DFT results

## TlAsTeO6 [P312, No. 149]
r2SCAN shifted to the HSE06 gap results
n(0): 1.91
high-frequency dielectric constant ε_∞: 3.63
refractive index at a wavelength of 589 nm: 1.95
Δn(λ → ∞): 0.012
birefringence Δn at 589 nm: 0.001
Abbe number: 25

## CsCuF3 [I4/mcm, No. 140]
r2SCAN shifted to the HSE06 gap results
n(0): 1.60
high-frequency dielectric constant ε_∞: 2.56
refractive index at a wavelength of 589 nm: 1.62
Δn(λ → ∞): 0.108
birefringence Δn at 589 nm: 0.127
Abbe number: 36